1. HfAu6Al (C2/m): r2SCAN Al NQCC (absolute value) 4.71 MHz, highest nuclear quadrupole resonance frequency of aluminum 1.27 MHz
2. Cl8NS2Sb (P21/c): r2SCAN+rVV10 N NQCC (absolute value) 3.99 MHz, highest nuclear quadrupole resonance frequency of nitrogen 3.05 MHz
3. Nb3VRu2 (Cmmm): r2SCAN Ru NQCC (absolute value) 38.0 MHz, highest nuclear quadrupole resonance frequency of ruthenium 11.4 MHz
4. Ag3Cl2CoF6 (P-1): r2SCAN+U Cl NQCC (absolute value) 33.5 MHz, highest nuclear quadrupole resonance frequency of chlorine 17.1 MHz